Computed values

1. gallium telluride GaTe (space group R-3m): LDA cell volume (hexagonal axes, 12 atoms) 351.3 Å³
2. tantalum vanadium silicide Ta2V3Si (space group P63/mmc): PBEsol unit-cell volume 172.3 Å³, number of formula units Z 2